crystal & symmetry & system & functional & remark & result \\
\hline
silver molybdate (Ag2MoO4) & Fd-3m & p-type transport & HSE06+SOC & - & thermoelectric power (TEP) at room temperature with doping of 1e+18 per cubic centimetre 631 μV K⁻¹; thermoelectric power (TEP) at room temperature with doping of 1e+19 per cubic centimetre 434 μV K⁻¹; thermoelectric power (TEP) at room temperature with doping of 1e+20 per cubic centimetre 251 μV K⁻¹; thermoelectric power (TEP) at room temperature with doping of 1e+21 per cubic centimetre 130 μV K⁻¹ \\
Se5S3 & P1 & pressure: 4 GPa & rVV10 & - & volume 23.8 Å³/atom \\
ytterbium oxysulfide (Yb2O2S) & P-3m1 & pressure: 3 GPa & GGA-PBEsol & - & volume 14.7 Å³/atom \\
a-La0.38Ti0.33Zr0.29O1.81 & - & - & r2SCAN+rVV10 & a learned potential made the glass & harmonic heat capacity at 100 K 0.188 J g⁻¹ K⁻¹; harmonic heat capacity at 150 K 0.281 J g⁻¹ K⁻¹; harmonic heat capacity at 200 K 0.351 J g⁻¹ K⁻¹; harmonic heat capacity at 250 K 0.402 J g⁻¹ K⁻¹; harmonic heat capacity at room temperature 0.438 J g⁻¹ K⁻¹; harmonic heat capacity at 400 K 0.484 J g⁻¹ K⁻¹ \\
Ir2ScYGe4 & Immm & - & r²SCAN & - & nearest-neighbour Ir–Ge distance 2.44 Å; nearest-neighbour Sc–Ge distance 2.86 Å; nearest-neighbour Y–Ir distance 3.14 Å \\
HgMgCd4Se5Te & Cm & - & GGA-PBEsol & - & frequency of the lowest Γ-point optical mode (negative values denote imaginary frequencies) 22.75 1/cm \\
InSbS3 & Cmc21 & +1.2% [010] uniaxial strain & HSE06+D3(BJ) & - & volume 22.8 Å³/atom \\
2H-copper aluminum dioxide & P63/mmc & Sm substitutional on Cu, in the growth that favours it most & r2SCAN with HSE06 band edges & - & formation energy E_f of the defect with charge +2 for a Fermi level at the top of the valence band 2.27 eV; formation energy E_f of the defect with charge +1 for a Fermi level at the top of the valence band 4.61 eV; formation energy E_f of the defect with charge 0 for a Fermi level at the top of the valence band 7.86 eV \\
Sn7Ba2 & R-3m & - & r²SCAN & - & L* 88; redness (a*) 0.00; b* value 4; CIELAB chroma 4 \\
Cu2CdSiSe4 & I-42m & - & r²SCAN & - & elastic tensor component C11 92.0 GPa; elastic tensor component C12 59.1 GPa; elastic tensor component C13 55.8 GPa; elastic tensor component C33 83.1 GPa; elastic tensor component C44 35.8 GPa; elastic tensor component C66 37.2 GPa \\
Pb3Sr2BaS6 & C2/m & - & GGA-PBEsol & - & ΔE_f -1.36 eV per atom \\
In4CuIr & P4/mmm & - & r²SCAN & - & K_0 92 GPa \\
Li2TaNbO6 & R3 & - & r²SCAN & - & specific heat (300 K) 0.503 J g⁻¹ K⁻¹ \\
Zn3Au & P63/mmc & - & HSE12s & - & density of states within about 0.2 eV of the Fermi energy 0.209 states/eV per atom \\
P21/c La2Si2O7(011) on Pm-3m PbTiO3(110) & - & - & r2SCAN+rVV10 & - & shortest interatomic distance across the interface 2.25 Å; interface dipole potential -0.73 eV \\
Zn2PdZr & P21/m & - & r²SCAN & - & mean Bader basin volume V_Bader of Zr 15.4 Å^3; mean Bader basin volume V_Bader of Pd 20.3 Å^3; mean Bader basin volume V_Bader of Zn 15.0 Å^3 \\
Nb2Sn3Pb & Fdd2 & - & r2SCAN+rVV10 & - & density of states within about 0.4 eV of the Fermi energy 0.505 states/eV per atom \\
VInF2 & R-3m & - & r2SCAN+U+rVV10 & - & partial DOS of In 5s states at E_F per eV and In atom 0.10; partial DOS of In 5p states at E_F per eV and In atom 0.50; partial DOS of V 3d states at E_F per eV and V atom 0.012; partial DOS of F 2p states at E_F per eV and F atom 0.005 \\
β-uranium disilicide & P6/mmm & (11-20) face, t_film = 4.0 Å & PBEsol+SOC & doubtful: differences from other cells or methods may come from unequal k-meshes, smearings or other settings & magnetization M 0.54 μB per atom \\
CrZr4N5 & R-3m & - & r²SCAN & - & magnetization M 0.23 μB per atom \\
NiPrGe & P63/mmc & nonmagnetic calculation & r²SCAN & - & mass density 7.31 g cm⁻³; density of states at the Fermi energy 0.958 per eV per atom \\
W3Si4 & I4/mmm & Zn_Si (10-fold site), Zn doping level: 5% & rev-vdW-DF2 & - & density of states within about 0.4 eV of the Fermi energy 0.259 states/eV per atom \\
ZnCaBaP2 & Cmc21 & (010) face, Ba-terminated, with P beneath, from the bulk band edges & HSE06 & - & surface ionization potential 2.58 eV \\
Sc2In2AlN5 & R-3m & - & GGA-PBEsol & - & frequency of the lowest Γ-point optical mode (negative values denote imaginary frequencies) 94.26 1/cm; one-third of the trace of the high-frequency dielectric tensor 8.926; mean phonon thermal conductivity κ_ph at a temperature of 300 K 8.188 W m-1 K-1; in-plane (⊥ c) lattice thermal conductivity at room temperature 9.167 W m-1 K-1; lattice contribution to the c-axis thermal conductivity at room temperature 6.230 W m-1 K-1; isotopically pure lattice thermal conductivity κ_pure at room temperature, averaged over x, y and z 8.195 W m-1 K-1 \\